Formula  Space group  Case  Functional  Remark  Result
AlNb3(PO4)6  R3  -  DFT-r2SCAN  -  elastic constant C11 200 GPa; elastic constant C12 74.6 GPa; elastic constant C13 72.9 GPa; elastic constant C33 78.3 GPa; elastic constant C44 56.7 GPa; elastic constant C14 -9.3 GPa
Cu₂CdGeTe₃.₆Se₀.₄  No. 121  randomly substituted solid solution  r2SCAN+rVV10  -  volume per atom 27.6 Å³ per atom
tetragonal CuAgAu₂  No. 123  -  DFT-r2SCAN  -  unscreened Drude ħω_p 8.51 eV; minimum Drude plasma frequency over polarization directions 7.68 eV; quasi-static Q_LSPR (−ε1/ε2) at 633 nm 2.5; opaque-surface solar absorptance α_sol 20 %; T_vis of a 10 nm film 50 %; hyperbolic spectral bandwidth Δ(ħω) 0.00 eV
W11ReAlSi23Bi4  I4/mmm  gap: HSE06, wavelength: 365, period: 100, width: 30, height: 150  r2SCAN, with independent particles  -  film refractive index at 365 nm 3.83; Im(ñ) of the film at 365 nm 2.23
GaN(0001) contacted by PtGe₂  -  -  DFT-r2SCAN  -  γ_int 1.53 J m⁻²
Li2InGaO4  I-4  -  DFT-PBEsol  -  static k value 7.8
orthorhombic Bi₂W₂O₉  No. 60  substitutional tin impurity at the bismuth site  r2SCAN with HSE06 band edges  -  charge-state transition level (-/+) referenced to the VBM 2.33 eV; charge-state transition level (-/+) under the CBM 1.23 eV
AgBr(100)/La₂O₂S(0001) interface, coincidence cell 3  -  -  r2SCAN+rVV10 with HSE06 band edges  -  Ev(AgBr) - Ev(La₂O₂S) 0.472 eV; Ec(AgBr) - Ec(La₂O₂S) -1.67 eV
HoB2C2  P4/mbm  holes  DFT-HSE06  -  Seebeck coefficient (1e+18 cm⁻³ doping, 300 K) -5 uV/K; Seebeck coefficient (1e+19 cm⁻³ doping, 300 K) -5 uV/K; Seebeck coefficient (1e+20 cm⁻³ doping, 300 K) -5 uV/K; Seebeck coefficient (1e+21 cm⁻³ doping, 300 K) -6 uV/K
triclinic zinc metavanadate  No. 2  -  DFT-r2SCAN  -  specific heat at constant volume at 298 K 0.621 J g⁻¹ K⁻¹
melt-quenched amorphous Mo₆₃Si₃₇  -  -  DFT-r2SCAN  a learned potential made the glass; this method failed its lab check  thermal conductivity κ at 100 K 1.97 W m-1 K-1; thermal conductivity κ at 150 K 2.79 W m-1 K-1; thermal conductivity κ at 200 K 3.56 W m-1 K-1; thermal conductivity κ at 250 K 4.31 W m-1 K-1; thermal conductivity κ at 400 K 6.54 W m-1 K-1; thermal conductivity κ at 500 K 8.05 W m-1 K-1
orthorhombic Cu₃CoO₆  No. 65  -  DFT-HSE06  -  computed VBM–CBM gap 0.16 eV